monoclinic La2OS2 (P2_1/c) was studied in HSE, where its electronic permittivity equals 5.42, its refractive index equals 2.33, its birefringence equals 0.064, its reflectance below the gap equals 0.159 and its electronic polarisability equals 16.2 Å³ per formula unit.
Within r²SCAN+U, orthorhombic FeF2 (Pbca) is found to have a field gradient Vzz (Fe) of 16.3 ×10²¹ V/m², a field gradient's asymmetry (Fe) of 0.44, a field gradient Vzz (F) of -6.68 ×10²¹ V/m² and a field gradient's asymmetry (F) of 0.24.
Within r²SCAN, BiGaIr2S6 (P21/m) is found to have an energy above hull of 28 meV/atom, a cohesive energy of 4.28 eV/atom, a density of 7.04 g/cm³ and a formation energy with spin-orbit coupling of -0.545 eV/atom.
Within r²SCAN+rVV10, tetragonal Ba2Sr2BiSbO (I4mm) is found to have a calculated band gap of 0.79 eV.
Electrons in tetragonal Ga2Te3 (I4_1md) was studied in HSE06+SOC, where its Seebeck coefficient at 900 K (doping 1e+18 per cm³) equals -658 μV/K, its Seebeck coefficient at 900 K (doping 1e+19 per cm³) equals -460 μV/K, its Seebeck coefficient at 900 K (doping 1e+20 per cm³) equals -267 μV/K and its Seebeck coefficient at 900 K (doping 1e+21 per cm³) equals -95 μV/K.
Within HSE, orthorhombic Rh2Ir3Pt3 (C222) is found to have a density of states within about 0.2 eV of the Fermi level of 0.879 states/eV per atom.
Within r²SCAN, monoclinic Rb2Mg(SeO4)2·6H2O (P2_1/c) is found to have a quadrupole coupling size (Mg) of 4.76 MHz, a highest NQR line (Mg) of 1.39 MHz, a field gradient Vzz (Se) of -1.51 ×10²¹ V/m² and a field gradient's asymmetry (Se) of 0.75.
Within r²SCAN with HSE06 band edges, a ScGa/4H-SiC(000-1) stack (remark: this method failed its lab check) is found to have an electron barrier of 1.27 eV and a hole barrier of 1.87 eV.
Within GGA-PBEsol, the (100) facet of monoclinic NbAs2 (C2/m) (d_slab = 4.1 Å) is found to have a work function of 5.02 eV.
YMn2GeSi (I4mm) was studied in GGA-PBEsol, where its volume equals 15.6 Å³/atom.
Ca8Rh2Pd (Cm) was studied in r²SCAN, where its resistivity times mean free path along worst axis equals 33.3 ×10⁻¹⁶ Ω m².
Within r²SCAN, a dilute Zn solute in C54 TiSi2 (Fddd) (remark: it replaces Si; with a chemical potential of 0.0 eV for the replaced atom) is found to have a heat of solution from its element of 1.10 eV.
triclinic BaV2O2F8 (P-1) (300 K) was studied in r²SCAN+rVV10, where its cubic forces at classical thermal displacements percent of harmonic equals 16, its four phonon percent of heat carrying phonons scattering equals 13 and its tunnelling percent of conductivity equals 13.
Within r²SCAN+SOC, monoclinic AgSn2As3 (Cc) (remark: The undoped crystal's own electrons and holes change the coefficient by 10 μV/K or more up to 10¹⁹ per cm³ at 300 K, up to 10²⁰ at 600 K and up to 10²⁰ at 900 K, and the second set's often at heavier doping and lower temperature too. Those values, of which some even have their sign reversed, hang on the overlap, and on giving electrons and holes the same relaxation time. r2SCAN can close a real gap. HSE06 gives these bands a gap of 0.04 eV) is found to have a undoped Seebeck coefficient (300 K) of 15 μV/K, a undoped Seebeck coefficient (600 K) of -26 μV/K and a undoped Seebeck coefficient (900 K) of -51 μV/K.
Within r²SCAN, NbRh2Pd (P4/mmm) is found to have a permittivity at 633 nm (ε1) of 7.6 and a permittivity at 633 nm (ε2) of 43.
A neutral Al-on-Ru antisite in Ru2CoPtAl4 (Cmmm) (32-atom cell, from the pure elements) was studied in GGA-PBEsol, where its formation energy equals 1.23 eV.
orthorhombic Ti4ZnGa3 (Fmmm) was studied in r²SCAN, where its phonon-limited resistivity at 300 K along the best direction in r2SCAN, with any correction for spin-orbit coupling equals 19.05 μΩ cm.
Within r²SCAN, Zr3CBiN (P-3m1) is found to have a reflectance (450 nm) of 46 %, a reflectance (550 nm) of 63 %, a reflectance (633 nm) of 66 % and a reflectance (650 nm) of 66 %.
rhombohedral HfNbC2 (R-3m) was studied in r²SCAN, where its wavelength (dip in reflectance) equals 600 nm and its reflectance (dip in reflectance) equals 28 %.
Within r²SCAN, hexagonal Y3MnGaS7 (P6_3) (300 K) is found to have a lattice thermal conductivity (a) of 1.5 W/(m K), a lattice thermal conductivity (b) of 1.5 W/(m K) and a lattice thermal conductivity (c) of 2.6 W/(m K).
Holes in tetragonal BiOS (I4/mmm) was studied in r²SCAN+SOC (remark: The undoped crystal's own electrons and holes change the coefficient by 10 μV/K or more up to 10¹⁹ per cm³ at 600 K and up to 10²⁰ at 900 K, and the second set's often at heavier doping and lower temperature too. Those values hang on the gap, and on giving electrons and holes the same relaxation time. r2SCAN usually makes a gap too narrow. HSE06 gives these bands a gap of 0.92 eV), where its highest power factor over relaxation time (300 K) equals 53 ×10¹⁰ W/(m K² s), its highest power factor over relaxation time (600 K) equals 90 ×10¹⁰ W/(m K² s) and its highest power factor over relaxation time (900 K) equals 120 ×10¹⁰ W/(m K² s).
orthorhombic Ni5Al2In (Cmmm) was studied in PET-OMat-S (machine-learned potential), where its shear modulus (Hill average) equals 67.53 GPa, its Young's modulus (Hill average) equals 176.9 GPa, its Poisson's ratio (Hill average) equals 0.310, its longitudinal speed of sound in a polycrystal equals 5.665 km/s, its transverse speed of sound in a polycrystal equals 2.975 km/s and its elastic Debye temperature equals 426.0 K.
K3ReS4 (Cmc21) was studied in r²SCAN+rVV10 shifted to the HSE06 gap, where its refractive index at long wavelengths equals 2.27, its electronic permittivity equals 5.15, its refractive index at 589 nm equals 1.47, its birefringence at long wavelengths equals 0.034, its birefringence at 589 nm equals 0.115 and its onset of direct absorption at 1 per μm equals 1.86 eV.
Y2Ti4Zn3N3 (C2/c) was studied in r²SCAN, where its plasma frequency equals 2.40 eV, its rms Fermi velocity equals 2.88 ×10⁵ m/s, its resistivity times mean free path equals 26.7 ×10⁻¹⁶ Ω m², its lowest plasma frequency equals 1.47 eV, its highest plasma frequency equals 2.78 eV and its resistivity times mean free path along best axis equals 20.7 ×10⁻¹⁶ Ω m².